aluminum monoxycarbide (Al2CO) [No. 122] by LDA -> electron band mass 0.37 m_0
MgBeCd2Te4 [No. 156], on the lattice of MgBeZn2Te4 by HLE17 -> electron band mass 0.21 m_0
YInCu2O4 [No. 166], 1 + 1 superlattice by PBEsol+U -> electron band mass 0.42 m_0
LuScO3 [P21/m] by r²SCAN+rVV10 -> electron band mass 1.21 m_0
RbNb3VCl11 [Pnma] by r²SCAN+U -> electron band mass 44.00 m_0
InGa2S2Se [Cm] by r²SCAN+D3(BJ) -> electron band mass 0.30 m_0
Rb2MnSiTe4 [No. 121] by r²SCAN+rVV10 -> electron band mass 0.49 m_0
Cs2LaScCd2S6 [No. 12], 1 + 1 superlattice by AM05 (remark: doubtful) -> electron band mass 1.25 m_0
MgZn3Hg2S6 [P1] by r²SCAN -> electron band mass 0.18 m_0
protactinium pentachloride (PaCl5) [No. 15] by r²SCAN+rVV10 -> electron band mass 32.00 m_0
NaLi2PbF8 [No. 10] by r²SCAN -> electron band mass 4.20 m_0
Zn2HfO4 [C2/m] by r²SCAN -> electron band mass 0.36 m_0
C13H9Cl2N5O2S [No. 2] by r²SCAN+rVV10 -> electron band mass 8.80 m_0
Al2STe2 [Imm2] by WC -> electron band mass 0.38 m_0
C2H12FN6O3P [No. 8] by r²SCAN+rVV10 -> electron band mass 1.00 m_0
EuCO2Cl [C2/m] by r²SCAN -> electron band mass 9.70 m_0